Q: What does r2SCAN+U give for NiNb2O6 (P4_2/mnm, No. 136)?
A: The net spin moment is 0.0 μB/atom.